When the magnesium zinc selenide MgZnSe2 in Pmn21 is calculated with r²SCAN+rVV10, the a-axis electron effective mass is 0.17 m₀, the electron effective mass along c is 0.18 m₀ and the electron effective mass me* along the b direction is 0.20 m₀.